Computed values

crystal, symmetry, system, functional, log10 of the F tracer diffusivity (or its upper bound) at 800 K in the defect-free crystal from universal MLIP molecular dynamics [cm²/s], log10 of the F-ion conductivity (or its upper bound) at 800 K in the defect-free crystal from MD with a universal machine-learning potential [S/cm], "F diffusion activation energy E_a (defect-free crystal, universal MLIP MD) [eV]"
NaTlF4, #123, "element: F, temperature: 800, vacancies: 0", "PET-MAD, by classical dynamics", -5.16, 0.35, 0.30